Computed values

Zr$_{2}$Pt$_{2}$AlSb [I-42d], temp. 300 K
functional: r²SCAN
lattice thermal conductivity: 12 W/(m K)
isotopically pure lattice thermal conductivity: 12 W/(m K)
lattice thermal conductivity in 100 nm grains: 6.1 W/(m K)
lattice thermal diffusivity: 6.6 mm²/s
isochoric heat capacity: 1.87 MJ/(m³ K)
heat capacity weighted anharmonic linewidth percent of frequency: 0.53

Cs$_{2}$CuMnCl$_{6}$ [P4/nmm], temp. 300 K
functional: r2SCAN+U+rVV10
lattice thermal conductivity: 0.85 W/(m K)
isotopically pure lattice thermal conductivity: 0.86 W/(m K)
lattice thermal conductivity in 100 nm grains: 0.75 W/(m K)
lattice thermal diffusivity: 0.55 mm²/s
isochoric heat capacity: 1.56 MJ/(m³ K)
heat capacity weighted anharmonic linewidth percent of frequency: 6.5